Crystal & Space group & System & Functional & Free-carrier plasma frequency ω$_p$ [eV] \\
\hline
Ca$_8$Pd & Fm-3m, cubic & wavelength: 633, thickness: 10 & PBEsol, from the optical spectrum & 2.88 \\
Ti$_2$Nb$_3$W$_5$Si$_8$N$_{22}$ & P-6m2, hexagonal & - & r2SCAN, from the optical spectrum & 1.18 \\
K$_4$Ba$_3$Bi$_7$O$_{21}$ & P4/mmm, tetragonal & - & r2SCAN+rVV10, from the optical spectrum & 3.57 \\
V$_6$Fe$_7$ & R-3m, rhombohedral & - & r2SCAN, from the optical spectrum & 2.36 \\
Y2Ge3 & Fmmm & - & r2SCAN, from the optical spectrum & 3.10 \\
LiZnSn & F-43m, cubic & - & r2SCAN, from the optical spectrum & 6.90 \\
Fe$_3$Pd$_8$ & C2/m, monoclinic & - & r2SCAN, from the optical spectrum & 4.64 \\
Y$_2$SbSe & Pmmn, orthorhombic & - & r2SCAN, from the optical spectrum & 4.28 \\
TiNiZn$_3$ & P4/nmm, tetragonal & - & r2SCAN, from the optical spectrum & 3.50 \\
Cu$_{24}$MgAl$_7$S$_{32}$ & Cm, monoclinic & - & r2SCAN, from the optical spectrum & 2.06 \\
MgAl$_2$Zr$_7$N$_{11}$ & Cm, monoclinic & wavelength: 555, thickness: 200 & PBEsol, from the optical spectrum & 2.96 \\
rock-salt ZrSe & - & - & r2SCAN, from the optical spectrum & 8.06 \\